Simulation summary

ordered ZnTe0.125Se0.875 in F-43m was studied in r2SCAN with the gap of HSE06, with independent particles, where its largest principal static electronic refractive index n(0) equals 2.50 and its oscillator energy in the single-oscillator model of refractive index dispersion equals 5.6 eV.
Pb3ZrTi2O9 in Pmm2 was studied in r2SCAN with the gap of HSE06, with independent particles, where its largest principal static electronic refractive index n(0) equals 2.33 and its oscillator energy in the single-oscillator model of refractive index dispersion equals 7.5 eV.